Simulation summary

According to HSE06 hybrid DFT, RaV(PO4)2 (space group C2/m) has a theoretical band gap of 3.03 eV.